Computed values

Y<sub>2</sub>O<sub>2</sub>(TeO<sub>3</sub>) (P2<sub>1</sub>/c) / DFT (r2SCAN) / magnetic moment: 0.00 μB/formula unit
Li<sub>4</sub>Ag<sub>7</sub>Cd (P-1) / DFT (r2SCAN) / magnetic moment: 0.00 μB/formula unit
Co<sub>4</sub>Ni (I4/m) / DFT (r2SCAN) / net magnetic moment: 8.08 μB per formula unit
BiBr<sub>3</sub> (R-3) / r2SCAN+D4 / total spin moment: 0.00 μB per formula unit
Sc<sub>2</sub>Rh<sub>3</sub>Au<sub>3</sub> (Pmmm) / DFT (r2SCAN) / net magnetic moment per f.u.: 0.00 Bohr magnetons
LuAgTe<sub>2</sub> (P-3m1) / r2SCAN+rVV10 / magnetic moment per formula unit: 0.00 μB
La<sub>3</sub>Co<sub>2</sub>Sn<sub>7</sub> (Cmmm) / DFT-PBE / magnetic moment per formula unit: 0.00 μB
BaBi<sub>2</sub>O<sub>6</sub> (P-31m) / DFT (r2SCAN) / net magnetic moment: 0.00 μB/formula unit
Ag<sub>2</sub>CdSnSeS<sub>3</sub> (Pc) / r2SCAN+rVV10 / magnetic moment: 0.00 μB/formula unit
MnTiSe<sub>4</sub> (P2/m) / r2SCAN+U+rVV10 / total magnetic moment per formula unit: 3.10 μB
KAcTe2 (Fm-3m) / r2SCAN+rVV10 / total spin moment: 0.00 μB per formula unit
Sr3YbIrO6 (R-3c) / DFT (r2SCAN) / total magnetization: 0.00 μB per formula unit
SrPt<sub>2</sub>O<sub>6</sub> (P-31m) / DFT (r2SCAN) / net moment per formula unit: 0.00 μB
As<sub>4</sub>O<sub>4</sub>F<sub>12</sub> (C222) / r2SCAN+D4 / total spin moment per formula unit: 0.00 μB
Na<sub>4</sub>Ag<sub>3</sub>Cl<sub>8</sub> (C2/m) / DFT (r2SCAN) / magnetic moment per formula unit: 0.32 μB
MgGaAlSiN4 (I-4) / DFT (r2SCAN) / total magnetic moment: 0.00 μB per formula unit
GeIrS (P2<sub>1</sub>/c) / DFT-PBE / magnetic moment: 0.00 μB per formula unit
CrN (I4/mmm) / MS2 / total magnetic moment: 0.00 μB per formula unit
zincblende BeS / DFT (r2SCAN) / total spin moment: 0.00 μB/formula unit
B20 NiSi (P213) / DFT (r2SCAN) / total magnetic moment: 0.00 μB per formula unit
Sr<sub>2</sub>UCoO<sub>6</sub> (Fm-3m) / DFT-PBEsol (remark: doubtful; another spin order may be lower) / net moment: 3.0 μB/formula unit
LiMnO<sub>2</sub> (Pmmn) / r2SCAN+U / net moment per formula unit: 0.00 μB
LaGdBi<sub>30</sub>O<sub>16</sub>Se<sub>32</sub> (Pm) / r2SCAN+rVV10 (remark: the magnetic order is undecided) / magnetic moment: 7.00 μB per formula unit
Co<sub>2</sub>LiCuO<sub>8</sub> (Immm) / DFT-PBE (remark: another spin order may be lower) / total spin moment: 5.14 μB per formula unit
LiCrSnO<sub>4</sub> (Imma) / DFT (r2SCAN) / total magnetic moment: 0.00 μB/formula unit
GeNBr (Pca2<sub>1</sub>) / hybrid DFT (HSE06) / total magnetic moment: 0.00 μB per formula unit
Sc2CuSi3 (Fmmm) / DFT (r2SCAN) / magnetic moment per formula unit: 0.00 μB
Hg(NH<sub>2</sub>)Cl (Pmma) / rev-vdW-DF2 / magnetic moment: 0.00 μB per formula unit
Hf1 K2 O6 Rh1 (No. 225) / DFT (r2SCAN) / net moment: 0.00 μB/formula unit
LaNiBiO (P4/nmm) / DFT (r2SCAN) / total spin moment: 0.00 μB/formula unit
Bi3Te4 (P-3m1) / rev-vdW-DF2 / total spin moment: 0.00 μB/formula unit
BaCrTeO<sub>6</sub> (C2) / r2SCAN+U / net moment per formula unit: 0.00 μB